Formula & Symmetry & Method & Static relative permittivity \\
\hline
Sr5OS4 & I4 & r2SCAN and r2SCAN+rVV10 & 13.4 \\